DFT results

- Mo2SeS3 [P3m1], N on Se's site: r2SCAN+rVV10 with HSE06 band edges transition level above valence band (0/-1) 0.29 eV, transition level below conduction band (0/-1) 0.88 eV
- In(101) on Si2N2O(110) (sinoite structure): r2SCAN+rVV10 with HSE06 band edges electron barrier 4.25 eV
- Ag7PbP3S12 [P21/c]: r2SCAN+rVV10 formation energy -0.30 eV/atom
- Co₂Na₉O₇ [No. 29]: r2SCAN+U electron effective mass 39.00 m_e
- Br₅K₂U [No. 62]: r2SCAN+U shear modulus 10.1 GPa, Young's modulus 25.6 GPa, Poisson ratio 0.26, density 4.51 g/cm³, hydrostatic bulk modulus 17.3 GPa, universal anisotropy index 0.25
- 3R-lithium titanium disulfide [No. 166]: r2SCAN+rVV10 density 3.08 g/cm³, energy above competing phases 9 meV/atom, cohesive energy 4.82 eV/atom, states at Fermi level 0.30 per eV per atom
- CdCl₂I₂Tl₂ [No. 139]: DFT-HSE06 calculated band gap 2.94 eV
- Cs₂UCl₆ (cesium hexachlorouranate(IV)) [No. 164]: r2SCAN+U bulk modulus 14 GPa